tetragonal LiRh2Zr [P4/mmm, No. 123] was studied in TPSS, where its unit cell volume equals 60.03 Å³ and its number of formula units Z equals 1.
Within DFT (PBEsol), rhombohedral Tl3Zn3Ag2 [R32, No. 155] is found to have a conventional cell volume (hexagonal axes) of 478.9 Å³ and a number of formula units Z of 3.